Computed values

Compound & Symmetry & System & Method & Calculated E$_{g}$ [eV] & experiment \\
\hline
Al$_{2}$In$_{4}$P$_{3}$Sb$_{3}$ & P3m1, No. 156 & -1.6% uniaxial strain along [11-20] & rev-vdW-DF2 & 0.00 & - \\
AlGe$_{3}$H$_{12}$N & R3m, No. 160 & - & revPBE0 & 6.22 & - \\
Ag2CuTaS4 & P-42m & - & hybrid DFT (HSE06) & 2.80 & - \\
Ge4Sn & R3m & - & hybrid DFT (HSE06) & 0.00 & - \\
Al2ZrS5 & P3m1 & - & r2SCAN+rVV10 & 0.00 & - \\
PtCrPaO6 & P-31c & - & hybrid DFT (HSE06) & 3.27 & - \\
K$_{3}$S$_{3}$Tl & C2/m, No. 12 & - & hybrid DFT (HSE06) & 2.87 & - \\
Ca3PN & Pm-3m & - & DFT (r2SCAN) & 1.14 & - \\
aragonite CCaO$_{3}$ (001) surface & - & 7.9 Å film & HISS & 6.33 & - \\
B$_{2}$BaO$_{6}$Pb$_{2}$ & P$\bar{3}$, No. 147 & - & hybrid DFT (HSE06) & 4.26 & - \\
CaO$_{7}$Sn$_{3}$ & P$\bar{1}$, No. 2 & - & hybrid DFT (HSE06) & 2.99 & - \\
SeSn$_{3}$Te$_{2}$ & P$\bar{3}$m1, No. 164 & P-3m1 order with 17% unlike pairs & DFT (PBEsol) & 0.00 & - \\
As$_{2}$BaO$_{6}$ & C2/c, No. 15 & +1.5% uniaxial strain along [001] & DD-r2SCANH & 6.48 & - \\
Ca$_{2}$F$_{8}$Sn & C2/m, No. 12 & +0.75% shear strain between [010] and [001] & DFT (PBEsol) & 4.75 & - \\
Hg$_{2}$MgS$_{6}$Zn$_{3}$ & Pmm2, No. 25 & at 2 GPa & DD-RSH-CAM & 2.43 & - \\
InAlN2 & R3m & +1.6% biaxial strain in the (10-10) plane & PBEsol+D3 & 0.72 & Al0.5In0.5N (alloy, wurtzite, P63mc): optical gap = 2.56 eV (film, sputtered on sapphire, degenerate n-type 10^20-10^21 cm-3, Burstein-Moss shifted) \\